Computed values

Within HSEsol, BaTeO3 (P21/m) is found to have a conventional cell volume of 180.1 Å³ and a number of atoms in the cell of 10.

molybdenum nitride (Mo2N) (P-31m, #162) was studied in rMS-RPBEl, where its volume of the unit cell (Z = 3) equals 109.7 Å³.

Within AM05, CsRbNa2Cd2O4 (Cm, #8) is found to have a conventional cell volume of 388.1 Å³ and a number of formula units Z of 2.

Within PET-MAD-S 1.6 (machine-learned potential), MgHf2B6 (P6/mmm) is found to have a unit cell volume of 87.59 Å³ and a number of atoms in the cell of 9.

gadolinium beryllium silicide (GdBeSi) (P6_3/mmc, #194) was studied in r2SCAN, where its volume of the unit cell equals 107.8 Å³ and its number of atoms in the cell equals 6.

Within MACE-MPA-0 (machine-learned potential), CrRu3 (Pmm2) is found to have a conventional cell volume of 54.10 Å³, a number of formula units Z of 1 and a volume per atom of 13.52 Å³.

copper magnesium scandium selenide (Cu2MgScSe4) (I-42m, #121) was studied in PBE, where its unit cell volume equals 390.7 Å³, its number of atoms in the cell equals 16 and its volume per atom equals 24.42 Å³.

the V-Au compound VAu3 (Pm-3m, #221) was studied in SevenNet-0 (machine-learned potential), where its cell volume (Z = 1) equals 69.34 Å³.

the V-Mo-Al compound V2MoAl (P4_2/mmc, #131) was studied in HSEsol, where its volume of the unit cell equals 109.9 Å³, its number of formula units Z equals 2 and its volume per atom equals 13.73 Å³.

Within PBEsol, Cs2CdSe2O6 (R-3m) is found to have a unit cell volume (hexagonal axes, 33 atoms) of 608.4 Å³.

yttrium bismuth selenide (Y3BiSe6) (Pm, #6) was studied in r²SCAN+rVV10, where its conventional cell volume (Z = 2) equals 502.4 Å³ and its volume per atom equals 25.12 Å³.

cubic K2ReCl6 was studied in PBEsol, where its unit cell volume equals 933.8 Å³ and its number of atoms in the cell equals 36.

Na2O2 (P-62m) was studied in PET-OMATPES (a learned potential that was trained on r²SCAN), at its own relaxed structure and not DFT's, where its conventional cell volume equals 144.4 Å³ and its number of formula units Z equals 3.

TaZrCN (R3m, #160) was studied in optB88-vdW, where its unit cell volume (hexagonal axes) equals 140.1 Å³ and its number of atoms in the cell equals 12.

the Ba-Sm-Pt compound BaSmPt4 (F-43m, #216) was studied in r2SCAN, where its volume of the conventional unit cell (Z = 4) equals 487.7 Å³ and its volume per atom equals 20.32 Å³.

manganese indium titanium telluride (Mn2InTiTe5) (Cmcm, #63) was studied in r²SCAN+rVV10, where its unit cell volume equals 957.6 Å³, its number of atoms in the cell equals 36 and its volume per atom equals 26.60 Å³.

Y3Si5N9O (Pbcm) was studied in HSE06, where its unit-cell volume equals 852.7 Å³ and its number of formula units Z equals 4.

Within PBEsol, Pt2AgB (R3m) is found to have a unit-cell volume (hexagonal axes) of 167.6 Å³ and a number of atoms in the cell of 12.

Within r²SCAN+D3(BJ)-ATM, V4AuC2S (P-6m2, #187) is found to have a unit cell volume of 93.61 Å³, a number of atoms in the cell of 8 and a volume per atom of 11.70 Å³.

scandium telluride (ScTe) (P-6m2, #187) was studied in optB88-vdW, where its conventional cell volume equals 51.70 Å³, its number of formula units Z equals 1 and its volume per atom equals 25.85 Å³.

Within mBEEF, ordered Cs0.5Na0.5H (R3m, #160) is found to have a volume of the unit cell (hexagonal axes, 12 atoms) of 278.5 Å³.

cesium lithium phosphide (Cs2LiP7) (P1, #1) was studied in r2SCAN, where its cell volume equals 324.7 Å³ and its number of formula units Z equals 1.

Within r2SCAN, bixbyite-type Zr2ON2 (Ibca, #73) is found to have a unit cell volume of 1042 Å³ and a number of atoms in the cell of 80.

Within PBE0, MnP-type RhGe is found to have a unit cell volume (8 atoms) of 118.4 Å³.